Simulation summary

Compound & Space group & Functional & Unit cell volume (Z = 2) [Å³] \\
\hline
ThSnF$_{6}$ & P2$_{1}$, #4 & DFT-r2SCAN & 229.9 \\